Computed values

Crystal & Symmetry & Functional & Energy above the convex hull [meV/atom] & Cohesive energy (E_coh) [eV/atom] & N(E_F) [per eV per atom] & Bare linear specific-heat coefficient γ_b [mJ/(mol K²)] & ρ [g/cc] & Formation enthalpy with spin-orbit coupling [eV/atom] \\
\hline
hexagonal ordered Zr0.5Ti0.5Pt3 & P6_3/mmc & r²SCAN & 17 & 6.56 & 0.13 & 1.28 & 17.31 & -0.975 \\